Simulation summary

Pb₃Ti₂O₇ (I4/mmm); r2SCAN (remark: has imaginary modes); minimum phonon frequency (negative if imaginary) -155 cm^-1; highest phonon frequency ω_max 794 cm^-1; highest zone-centre LO frequency 645 cm^-1
glassy Al₀.₂₅Hf₀.₁₂₅O₀.₆₂₅, cobalt at an interstitial site (Coᵢ), site-averaged, EF at VBM, μ_Co from fcc Co; r2SCAN (remark: the same calculation in HSE06 failed its lab check; a learned potential made the glass); formation energy for q = +4 -2.81 eV; formation energy for q = +3 -3.37 eV; formation energy for q = +2 -2.75 eV; formation energy for q = +1 -0.39 eV; formation energy for q = 0 3.12 eV
Ba₅As₂OS (Cmc2₁); r2SCAN+rVV10; O 2p orbital occupancy per atom 5.3; band center ε_2p − E_VBM of occupied O states -3.03 eV; S 3p orbital occupancy per atom 5.3; band center ε_3p − E_VBM of occupied S states -2.86 eV
Sc₃FeCo₈ (R3m); r2SCAN; bulk resistivity times mean free path along the axis where the product is largest 15.8 ×10⁻¹⁶ Ω m²; transport spin polarization 39 %
Sr₃Cr₂O₈ (C2); r2SCAN+U; elastic constant C46 -5.2 GPa
NiIr₃O₆ (P2/m); r2SCAN+U; size of the spin moment per nickel atom with spin-orbit interaction included 1.68 Bohr magnetons; net spin magnetic moment including spin–orbit interaction 1.70 μB per formula unit
BaYPd₂In₄ (Amm2); r2SCAN; ε2 at 3 eV excluding the intraband (Drude) term 13; ε2 at 5 eV excluding the intraband (Drude) term 5.9
P₂Te₂S (R3̄m); rev-vdW-DF2; cell volume per atom 23.2 Å^3/atom